Calculated properties

r²SCAN with HSE06 band edges predicts that a $\mathrm{Bi_{i}}$ center in Bi$_2$La$_4$O$_9$ (P1, triclinic) (remark: further charges may be stable) has a transition level above valence band (+3/+1) of 1.35 eV, a transition level below conduction band (+3/+1) of 2.25 eV, a transition level above valence band (+1/-1) of 2.24 eV and a transition level below conduction band (+1/-1) of 1.37 eV.
r²SCAN gives Al$_3$Ir$_2$Sr$_2$ (C2/m, monoclinic) a volume of 22 Å³/atom.
r²SCAN+rVV10 predicts that Rb2Sb3 (Fmmm) has an electrons per atom (filled shells, Rb 4p) of 6.0, a band centre from the valence band top (filled shells, Rb 4p) of -12.17 eV, an electrons per atom (filled shells, Sb 5s) of 1.7, a band centre from the valence band top (filled shells, Sb 5s) of -9.12 eV, an electrons per atom (filled shells, Sb 5p) of 3.7 and a band centre from the valence band top (filled shells, Sb 5p) of -2.36 eV.
r²SCAN+rVV10 predicts that Sn$_2$CaSb$_2$ (R$\bar{3}$m, rhombohedral) has a states at Fermi level with spin-orbit coupling of 0.06 per eV per atom.
r²SCAN+rVV10 gives Y5Sb4Se (Immm) a permittivity at 633 nm (ε1) of 10 and a permittivity at 633 nm (ε2) of 9.9.
r²SCAN with hybrid band edges predicts that an a-P$_{0.5}$Sc$_{0.5}$O$_{1.22}$N$_{0.52}$/4H-SiC stack (remark: a learned potential made the glass; this method failed a lab check: barrier for electrons) has an electron barrier of 1.817 eV.
r²SCAN+U gives RbSrCrF6 (Imma) a mean electron effective mass of 2.30 m_e.
PBEsol predicts that AlGaO$_3$ (Cmcm, orthorhombic) has a lattice constant a of 2.717 Å, a lattice constant b of 9.155 Å, a lattice constant c of 7.071 Å, a density of 5.464 g/cm³ and a mean distance to the nearest neighbour of 1.928 Å.
r²SCAN predicts that Zn$_2$CuPdSr (Imm2, orthorhombic) has a field gradient Vzz (Sr) of 2.75 ×10²¹ V/m², a field gradient's asymmetry (Sr) of 0.19, a quadrupole coupling size (Sr) of 20.3 MHz, a highest NQR line (Sr) of 3.38 MHz, a field gradient Vzz (Pd) of -4.90 ×10²¹ V/m² and a field gradient's asymmetry (Pd) of 0.64.
r²SCAN gives CaHfB$_2$O$_6$ (R$\bar{3}$, rhombohedral) (temp. 300 K) a lattice thermal conductivity (a) of 7.8 W/(m K), a lattice thermal conductivity (b) of 7.8 W/(m K) and a lattice thermal conductivity (c) of 4.7 W/(m K).
r²SCAN gives GaFe$_4$Mn (P3m1, trigonal) a bulk modulus of 147 GPa.
r²SCAN+U predicts that Cu$_2$YBa$_2$TlO$_7$ (P4/mmm, tetragonal) has an electrons per atom (filled shells, Y 4d) of 1.2, a band centre from the valence band top (filled shells, Y 4d) of -3.29 eV, an electrons per atom (filled shells, Cu 3d) of 9.2, a band centre from the valence band top (filled shells, Cu 3d) of -3.84 eV, an electrons per atom (filled shells, O 2p) of 5.1 and a band centre from the valence band top (filled shells, O 2p) of -2.17 eV.